| formula | space group | method | result | measured |
|---|---|---|---|---|
| monoclinic Y4Ga2O9 | P2_1/c | r2SCAN+rVV10 | G-modulus 63 GPa; Young's modulus E 163 GPa | - |
| Sr5Se4S | I4/mmm | r2SCAN+rVV10 | G-modulus 31.8 GPa; Young's modulus E 78.1 GPa; Poisson's ratio 0.23; mass density 4.38 g/cm³; K 48.0 GPa; A^U 0.67 | - |
| monoclinic Mn5NiSi6 | P2_1 | r2SCAN | G-modulus 110 GPa; Young's modulus E 275 GPa | - |
| orthorhombic BaMg4Ga | Pmma | r2SCAN | G-modulus 19.9 GPa; Young's modulus E 48.9 GPa; Poisson's ratio 0.23; mass density 3.08 g/cm³; K 29.3 GPa; A^U 1.4 | - |
| monoclinic PbCoGeO4 | P2_1 | r2SCAN+U | G-modulus 23 GPa; Young's modulus E 61 GPa | - |
| Y2Ni3PtP4 | P-4m2 | r2SCAN | G-modulus 60.2 GPa; Young's modulus E 160 GPa; Poisson's ratio 0.33; mass density 7.51 g/cm³; K 155 GPa; A^U 0.29 | - |
| monoclinic La5S7 | C2/m | r2SCAN+rVV10 | G-modulus 30.7 GPa; Young's modulus E 80.7 GPa; Poisson's ratio 0.31; mass density 4.75 g/cm³; K 71.2 GPa; A^U 0.44 | La5S7 (phase not stated): density 4.87 g/cm³ (x-ray) |
| Ti4Cu2O | Fd-3m | r2SCAN | G-modulus 86.9 GPa; Young's modulus E 222 GPa; Poisson's ratio 0.28; mass density 6.01 g/cm³; K 166 GPa; A^U 0.05 | - |
| TeSe2 | P31 | r2SCAN+D4 | G-modulus 10 GPa; Young's modulus E 25 GPa | - |
| tetragonal Ti5VFe4 | P4/mmm | r2SCAN | G-modulus 98.5 GPa; Young's modulus E 249 GPa; Poisson's ratio 0.27; mass density 6.42 g/cm³; K 177 GPa; A^U 0.23 | - |
| triclinic Ge3Mo2O9 | P-1 | r2SCAN+U | G-modulus 106 GPa; Young's modulus E 272 GPa | - |
| TiGaAl2 | P4/mmm | r2SCAN | G-modulus 68.3 GPa; Young's modulus E 171 GPa; Poisson's ratio 0.25; mass density 4.66 g/cm³; K 115 GPa; A^U 0.11 | - |
| tetragonal ScAsTe | P4/nmm | r2SCAN | G-modulus 38 GPa; Young's modulus E 96 GPa | - |
| monoclinic Y3PO3 | C2/m | r2SCAN | G-modulus 37.2 GPa; Young's modulus E 100 GPa; Poisson's ratio 0.35; mass density 4.79 g/cm³; K 106 GPa; A^U 1.7 | - |
| tetragonal Rh3CuZn4 | I4/mmm | r2SCAN | G-modulus 73 GPa; Young's modulus E 192 GPa | - |
| tetragonal Ba4P2Se | I4_1/amd | r2SCAN+rVV10 | G-modulus 7.6 GPa; Young's modulus E 20.7 GPa; Poisson's ratio 0.35; mass density 4.24 g/cm³; K 20.1 GPa; A^U 4.1 | - |